DFT results

rock-salt BaS (space group No. 225) (ε_biax = -2.4% in the (110) plane, all other strains zero) was studied in DFT-PBEsol, where its mean distance to the nearest neighbour equals 3.094 Å, its shortest distance from S to its first shell of neighbours equals 3.094 Å and its longest distance from S to its first shell of neighbours equals 3.133 Å.

Within r2SCAN+rVV10, ThCu2Tl2Te4 (space group No. 12) is found to have a net moment of 0.0 μB/atom.

PdZrNb2Si4 (space group No. 6) was studied in PET-OMat-S (machine-learned potential), where its lowest optical phonon at the zone centre (negative if imaginary) equals 48.76 cm⁻¹.

Ba7O12 (space group No. 139) was studied in DFT-r2SCAN, where its density equals 5.69 g/cm³, its energy above competing phases equals 11 meV/atom and its cohesive energy equals 4.76 eV/atom.

GaPdRh (space group No. 62) was studied in DFT-r2SCAN, where its mean absorption of a small sphere in water from 700 to 1350 nm equals 3.8 μm² per μm³ and its mean absorption of a small sphere in water from 400 to 700 nm equals 17.1 μm² per μm³.

Within DFT-r2SCAN, Be3VTi (space group No. 123) is found to have a density of 3.83 g/cm³, an energy above competing phases of 133 meV/atom, a cohesive energy of 4.24 eV/atom and a states at Fermi level of 0.32 per eV per atom.

Al2InRbTe4 (space group No. 97) was studied in DFT-r2SCAN, where its electronic permittivity equals 8.10.

Within r2SCAN+D3(BJ), TiHfSi (space group No. 160) is found to have an energy of formation of -0.2 eV/atom.